{"formula": "Cs2S2", "sg": "Immm", "xc": "r²SCAN+rVV10", "isochoric heat capacity (50 K) [J/(mol K)]": 56.4, "isochoric heat capacity (100 K) [J/(mol K)]": 79.2, "isochoric heat capacity (200 K) [J/(mol K)]": 91.2, "isochoric heat capacity (298 K) [J/(mol K)]": 95.2, "isochoric heat capacity (600 K) [J/(mol K)]": 98.4, "isochoric heat capacity (1000 K) [J/(mol K)]": 99.2}
{"formula": "Cs₂F₆KMo", "sg": "Fm-3m", "xc": "r²SCAN+U", "isochoric heat capacity (50 K) [J/(mol K)]": 94, "isochoric heat capacity (100 K) [J/(mol K)]": 154, "isochoric heat capacity (200 K) [J/(mol K)]": 205, "isochoric heat capacity (298 K) [J/(mol K)]": 225, "isochoric heat capacity (600 K) [J/(mol K)]": 243, "isochoric heat capacity (1000 K) [J/(mol K)]": 247}
{"formula": "As₂Ca₂Sr", "sg": "P-3m1", "xc": "r²SCAN+rVV10", "isochoric heat capacity (50 K) [J/(mol K)]": 44.0, "isochoric heat capacity (100 K) [J/(mol K)]": 87.5, "isochoric heat capacity (200 K) [J/(mol K)]": 113.0, "isochoric heat capacity (298 K) [J/(mol K)]": 119.0, "isochoric heat capacity (600 K) [J/(mol K)]": 123.5, "isochoric heat capacity (1000 K) [J/(mol K)]": 124.0}
{"formula": "FeNa₄O₃", "sg": "Cc", "xc": "r²SCAN+U", "isochoric heat capacity (50 K) [J/(mol K)]": 32.0, "isochoric heat capacity (100 K) [J/(mol K)]": 88.0, "isochoric heat capacity (200 K) [J/(mol K)]": 148.0, "isochoric heat capacity (298 K) [J/(mol K)]": 171.2, "isochoric heat capacity (600 K) [J/(mol K)]": 191.2, "isochoric heat capacity (1000 K) [J/(mol K)]": 196.8}
{"formula": "CaO₅Si₂", "sg": "P-1", "xc": "r²SCAN", "isochoric heat capacity (50 K) [J/(mol K)]": 8.8, "isochoric heat capacity (100 K) [J/(mol K)]": 36.8, "isochoric heat capacity (200 K) [J/(mol K)]": 91.2, "isochoric heat capacity (298 K) [J/(mol K)]": 126.4, "isochoric heat capacity (600 K) [J/(mol K)]": 172.8, "isochoric heat capacity (1000 K) [J/(mol K)]": 188.8}
{"formula": "FO₂Ru", "sg": "Pnna", "xc": "r²SCAN", "isochoric heat capacity (50 K) [J/(mol K)]": 11.6, "isochoric heat capacity (100 K) [J/(mol K)]": 29.6, "isochoric heat capacity (200 K) [J/(mol K)]": 58.8, "isochoric heat capacity (298 K) [J/(mol K)]": 75.2, "isochoric heat capacity (600 K) [J/(mol K)]": 92.0, "isochoric heat capacity (1000 K) [J/(mol K)]": 96.8}
{"formula": "Ag₂Cr₂S₆Sn", "sg": "C2/m", "xc": "r²SCAN", "isochoric heat capacity (50 K) [J/(mol K)]": 66, "isochoric heat capacity (100 K) [J/(mol K)]": 136, "isochoric heat capacity (200 K) [J/(mol K)]": 218, "isochoric heat capacity (298 K) [J/(mol K)]": 246, "isochoric heat capacity (600 K) [J/(mol K)]": 267, "isochoric heat capacity (1000 K) [J/(mol K)]": 272}
{"formula": "Ca2WN3", "sg": "P-1", "xc": "r²SCAN", "isochoric heat capacity (50 K) [J/(mol K)]": 22.2, "isochoric heat capacity (100 K) [J/(mol K)]": 58.2, "isochoric heat capacity (200 K) [J/(mol K)]": 99.0, "isochoric heat capacity (298 K) [J/(mol K)]": 118.2, "isochoric heat capacity (600 K) [J/(mol K)]": 139.2, "isochoric heat capacity (1000 K) [J/(mol K)]": 145.8}
{"formula": "B₃Be₃F₄LiO₉Sr₃", "sg": "R3m", "xc": "r²SCAN", "isochoric heat capacity (50 K) [J/(mol K)]": 60, "isochoric heat capacity (100 K) [J/(mol K)]": 159, "isochoric heat capacity (200 K) [J/(mol K)]": 290, "isochoric heat capacity (298 K) [J/(mol K)]": 373, "isochoric heat capacity (600 K) [J/(mol K)]": 492, "isochoric heat capacity (1000 K) [J/(mol K)]": 540}
{"formula": "LaNiSb", "sg": "F-43m", "xc": "r²SCAN", "isochoric heat capacity (50 K) [J/(mol K)]": 34.2, "isochoric heat capacity (100 K) [J/(mol K)]": 59.4, "isochoric heat capacity (200 K) [J/(mol K)]": 70.5, "isochoric heat capacity (298 K) [J/(mol K)]": 72.9, "isochoric heat capacity (600 K) [J/(mol K)]": 74.4, "isochoric heat capacity (1000 K) [J/(mol K)]": 74.7}
{"formula": "Cu3Mo2O9", "sg": "P-1", "xc": "r²SCAN", "isochoric heat capacity (50 K) [J/(mol K)]": 59, "isochoric heat capacity (100 K) [J/(mol K)]": 130, "isochoric heat capacity (200 K) [J/(mol K)]": 217, "isochoric heat capacity (298 K) [J/(mol K)]": 263, "isochoric heat capacity (600 K) [J/(mol K)]": 319, "isochoric heat capacity (1000 K) [J/(mol K)]": 337}
{"formula": "ZnVO(PO4)", "sg": "C2/c", "xc": "r²SCAN+U", "isochoric heat capacity (50 K) [J/(mol K)]": 24.8, "isochoric heat capacity (100 K) [J/(mol K)]": 57.6, "isochoric heat capacity (200 K) [J/(mol K)]": 106.4, "isochoric heat capacity (298 K) [J/(mol K)]": 136.0, "isochoric heat capacity (600 K) [J/(mol K)]": 176.0, "isochoric heat capacity (1000 K) [J/(mol K)]": 189.6}
{"formula": "Ni₄Sc₃Si₄", "sg": "Immm", "xc": "r²SCAN", "isochoric heat capacity (50 K) [J/(mol K)]": 32, "isochoric heat capacity (100 K) [J/(mol K)]": 117, "isochoric heat capacity (200 K) [J/(mol K)]": 209, "isochoric heat capacity (298 K) [J/(mol K)]": 241, "isochoric heat capacity (600 K) [J/(mol K)]": 265, "isochoric heat capacity (1000 K) [J/(mol K)]": 271}
{"formula": "HoRbS₂", "sg": "R-3m", "xc": "r²SCAN+rVV10", "isochoric heat capacity (50 K) [J/(mol K)]": 33.6, "isochoric heat capacity (100 K) [J/(mol K)]": 64.4, "isochoric heat capacity (200 K) [J/(mol K)]": 87.6, "isochoric heat capacity (298 K) [J/(mol K)]": 94.0, "isochoric heat capacity (600 K) [J/(mol K)]": 98.4, "isochoric heat capacity (1000 K) [J/(mol K)]": 99.2}
{"formula": "S₂Sc₄Se", "sg": "R-3m", "xc": "r²SCAN", "isochoric heat capacity (50 K) [J/(mol K)]": 31.5, "isochoric heat capacity (100 K) [J/(mol K)]": 89.6, "isochoric heat capacity (200 K) [J/(mol K)]": 142.1, "isochoric heat capacity (298 K) [J/(mol K)]": 158.2, "isochoric heat capacity (600 K) [J/(mol K)]": 170.1, "isochoric heat capacity (1000 K) [J/(mol K)]": 172.9}
{"formula": "BaF₄GeO", "sg": "Pbcm", "xc": "r²SCAN", "isochoric heat capacity (50 K) [J/(mol K)]": 30.1, "isochoric heat capacity (100 K) [J/(mol K)]": 67.9, "isochoric heat capacity (200 K) [J/(mol K)]": 117.6, "isochoric heat capacity (298 K) [J/(mol K)]": 141.4, "isochoric heat capacity (600 K) [J/(mol K)]": 164.5, "isochoric heat capacity (1000 K) [J/(mol K)]": 170.8}
{"formula": "Ge₂O₆Sn", "sg": "C2/c", "xc": "r²SCAN", "isochoric heat capacity (50 K) [J/(mol K)]": 26.1, "isochoric heat capacity (100 K) [J/(mol K)]": 68.4, "isochoric heat capacity (200 K) [J/(mol K)]": 126.9, "isochoric heat capacity (298 K) [J/(mol K)]": 160.2, "isochoric heat capacity (600 K) [J/(mol K)]": 201.6, "isochoric heat capacity (1000 K) [J/(mol K)]": 216.0}
{"formula": "CuAlF6", "sg": "R-3", "xc": "r²SCAN", "isochoric heat capacity (50 K) [J/(mol K)]": 14.4, "isochoric heat capacity (100 K) [J/(mol K)]": 57.6, "isochoric heat capacity (200 K) [J/(mol K)]": 123.2, "isochoric heat capacity (298 K) [J/(mol K)]": 155.2, "isochoric heat capacity (600 K) [J/(mol K)]": 186.4, "isochoric heat capacity (1000 K) [J/(mol K)]": 194.4}
{"formula": "B₆GaO₁₈Sr₆Y", "sg": "R-3", "xc": "r²SCAN", "isochoric heat capacity (50 K) [J/(mol K)]": 93, "isochoric heat capacity (100 K) [J/(mol K)]": 256, "isochoric heat capacity (200 K) [J/(mol K)]": 438, "isochoric heat capacity (298 K) [J/(mol K)]": 541, "isochoric heat capacity (600 K) [J/(mol K)]": 691, "isochoric heat capacity (1000 K) [J/(mol K)]": 752}
{"formula": "ordered Mg₀.₅Zn₀.₅O", "sg": "Pna2₁", "xc": "r²SCAN", "isochoric heat capacity (50 K) [J/(mol K)]": 5.0, "isochoric heat capacity (100 K) [J/(mol K)]": 14.2, "isochoric heat capacity (200 K) [J/(mol K)]": 29.4, "isochoric heat capacity (298 K) [J/(mol K)]": 38.0, "isochoric heat capacity (600 K) [J/(mol K)]": 46.4, "isochoric heat capacity (1000 K) [J/(mol K)]": 48.6}
{"formula": "C₄H₆Mn₂O₆", "sg": "P2₁/c", "xc": "r²SCAN+U+rVV10", "isochoric heat capacity (50 K) [J/(mol K)]": 43, "isochoric heat capacity (100 K) [J/(mol K)]": 101, "isochoric heat capacity (200 K) [J/(mol K)]": 178, "isochoric heat capacity (298 K) [J/(mol K)]": 229, "isochoric heat capacity (600 K) [J/(mol K)]": 320, "isochoric heat capacity (1000 K) [J/(mol K)]": 373}
{"formula": "AuCrSe₃Sn", "sg": "Cmcm", "xc": "r²SCAN", "isochoric heat capacity (50 K) [J/(mol K)]": 61.8, "isochoric heat capacity (100 K) [J/(mol K)]": 108.6, "isochoric heat capacity (200 K) [J/(mol K)]": 136.8, "isochoric heat capacity (298 K) [J/(mol K)]": 143.4, "isochoric heat capacity (600 K) [J/(mol K)]": 148.2, "isochoric heat capacity (1000 K) [J/(mol K)]": 148.8}
{"formula": "Sr2Ti6O13", "sg": "C2/m", "xc": "r²SCAN+U", "isochoric heat capacity (50 K) [J/(mol K)]": 61, "isochoric heat capacity (100 K) [J/(mol K)]": 162, "isochoric heat capacity (200 K) [J/(mol K)]": 317, "isochoric heat capacity (298 K) [J/(mol K)]": 401, "isochoric heat capacity (600 K) [J/(mol K)]": 485, "isochoric heat capacity (1000 K) [J/(mol K)]": 510}
{"formula": "manganese(II) metasilicate (MnSiO3)", "sg": "Pbcn", "xc": "r²SCAN+U", "isochoric heat capacity (50 K) [J/(mol K)]": 12.5, "isochoric heat capacity (100 K) [J/(mol K)]": 35.0, "isochoric heat capacity (200 K) [J/(mol K)]": 66.5, "isochoric heat capacity (298 K) [J/(mol K)]": 85.5, "isochoric heat capacity (600 K) [J/(mol K)]": 110.0, "isochoric heat capacity (1000 K) [J/(mol K)]": 119.0, "measured": "MnSiO3 (α): heat capacity 86.4 J/(mol K) (298 K)"}
{"formula": "Ba2GeTe5", "sg": "Cm", "xc": "r²SCAN+rVV10", "isochoric heat capacity (50 K) [J/(mol K)]": 123.2, "isochoric heat capacity (100 K) [J/(mol K)]": 168.8, "isochoric heat capacity (200 K) [J/(mol K)]": 190.4, "isochoric heat capacity (298 K) [J/(mol K)]": 195.2, "isochoric heat capacity (600 K) [J/(mol K)]": 198.4, "isochoric heat capacity (1000 K) [J/(mol K)]": 199.2}
{"formula": "Ba₃Ca₂SrTe₆", "sg": "C2/m", "xc": "r²SCAN+rVV10", "isochoric heat capacity (50 K) [J/(mol K)]": 166, "isochoric heat capacity (100 K) [J/(mol K)]": 251, "isochoric heat capacity (200 K) [J/(mol K)]": 286, "isochoric heat capacity (298 K) [J/(mol K)]": 293, "isochoric heat capacity (600 K) [J/(mol K)]": 298, "isochoric heat capacity (1000 K) [J/(mol K)]": 299}
{"formula": "Ca₂N₃V", "sg": "C2/c", "xc": "r²SCAN", "isochoric heat capacity (50 K) [J/(mol K)]": 13.8, "isochoric heat capacity (100 K) [J/(mol K)]": 47.4, "isochoric heat capacity (200 K) [J/(mol K)]": 91.2, "isochoric heat capacity (298 K) [J/(mol K)]": 113.4, "isochoric heat capacity (600 K) [J/(mol K)]": 137.4, "isochoric heat capacity (1000 K) [J/(mol K)]": 145.2}
{"formula": "GaNbPt", "sg": "F-43m", "xc": "r²SCAN", "isochoric heat capacity (50 K) [J/(mol K)]": 17.7, "isochoric heat capacity (100 K) [J/(mol K)]": 45.9, "isochoric heat capacity (200 K) [J/(mol K)]": 65.4, "isochoric heat capacity (298 K) [J/(mol K)]": 70.2, "isochoric heat capacity (600 K) [J/(mol K)]": 73.8, "isochoric heat capacity (1000 K) [J/(mol K)]": 74.4}
{"formula": "S₄SnSr₂", "sg": "Ama2", "xc": "r²SCAN+rVV10", "isochoric heat capacity (50 K) [J/(mol K)]": 56.0, "isochoric heat capacity (100 K) [J/(mol K)]": 107.1, "isochoric heat capacity (200 K) [J/(mol K)]": 149.1, "isochoric heat capacity (298 K) [J/(mol K)]": 161.7, "isochoric heat capacity (600 K) [J/(mol K)]": 171.5, "isochoric heat capacity (1000 K) [J/(mol K)]": 173.6}
{"formula": "Au₅MnY₃", "sg": "R-3", "xc": "r²SCAN", "isochoric heat capacity (50 K) [J/(mol K)]": 123.3, "isochoric heat capacity (100 K) [J/(mol K)]": 186.3, "isochoric heat capacity (200 K) [J/(mol K)]": 213.3, "isochoric heat capacity (298 K) [J/(mol K)]": 219.6, "isochoric heat capacity (600 K) [J/(mol K)]": 223.2, "isochoric heat capacity (1000 K) [J/(mol K)]": 224.1}
{"formula": "AgAl₂CuSe₄", "sg": "I-42m", "xc": "r²SCAN", "isochoric heat capacity (50 K) [J/(mol K)]": 67.2, "isochoric heat capacity (100 K) [J/(mol K)]": 123.2, "isochoric heat capacity (200 K) [J/(mol K)]": 169.6, "isochoric heat capacity (298 K) [J/(mol K)]": 184.8, "isochoric heat capacity (600 K) [J/(mol K)]": 195.2, "isochoric heat capacity (1000 K) [J/(mol K)]": 198.4}
{"formula": "CrIrLaO₆", "sg": "P-31c", "xc": "r²SCAN+U", "isochoric heat capacity (50 K) [J/(mol K)]": 31.5, "isochoric heat capacity (100 K) [J/(mol K)]": 70.2, "isochoric heat capacity (200 K) [J/(mol K)]": 135.0, "isochoric heat capacity (298 K) [J/(mol K)]": 171.9, "isochoric heat capacity (600 K) [J/(mol K)]": 208.8, "isochoric heat capacity (1000 K) [J/(mol K)]": 218.7}